First-principles data

Calculations on tetragonal CoNiScSi2 (I-4m2) with DFT (r2SCAN) yield an unsigned quadrupole coupling constant (QCC) of Co of 16.0 MHz, a position of the highest-frequency peak in the cobalt NQR spectrum of 3.43 MHz, a Ni-site V_zz of -0.75 ×10²¹ V/m², an asymmetry parameter η of the Ni EFG tensor of 0.00, an unsigned quadrupole coupling constant (QCC) of Ni of 2.93 MHz and a position of the highest-frequency peak in the nickel NQR spectrum of 1.47 MHz.

Calculations on orthorhombic As4SY5 (Immm) with anisotropic Eliashberg theory in r2SCAN yield an anisotropic Eliashberg T_c (r2SCAN, with any spin-orbit correction) of 0.0 K.

Calculations on tetragonal magnesium indium sulfide (P4_122) with r2SCAN+rVV10 yield a computed E_g of 1.63 eV.

Calculations on a (103) slab of tetragonal NbTi2Zn (P4/mmm) with DFT (r2SCAN) yield a work function of 4.00 eV.